DFT results

(01-11) Cu2ZrP2 surface (space group P-3m1, No. 164), slab: large by r²SCAN => r²SCAN adsorption energy of H 0.65 eV, r2SCAN-calculated adsorption energy E_ads for CO -0.75 eV, E_ads(H) − E_ads(CO) (r²SCAN) 1.40 eV
(100) Ru3Sr2O8 surface (space group C2/m, No. 12), slab: large by r²SCAN => r²SCAN adsorption energy of H -0.33 eV
ScSi (scandium monosilicide) (space group I41/amd, No. 141), (001) facet, slab: large by r²SCAN => r²SCAN adsorption energy of H -0.30 eV, r²SCAN adsorption energy of N -1.27 eV, hydrogen adsorption energy minus nitrogen adsorption energy with the r2SCAN meta-GGA functional 0.96 eV
Tm5Pt4 (space group Pnma), (010) surface by r²SCAN => r²SCAN adsorption energy of H -0.63 eV, r2SCAN-calculated adsorption energy E_ads for CO -1.444 eV, E_ads(H) − E_ads(CO) (r²SCAN) 0.81 eV
(100) GaMnV6 surface (space group Pm-3, No. 200) by r²SCAN => r²SCAN adsorption energy of H -0.99 eV, r²SCAN adsorption energy of S -3.45 eV, hydrogen adsorption energy minus sulfur adsorption energy with the r2SCAN meta-GGA functional 2.46 eV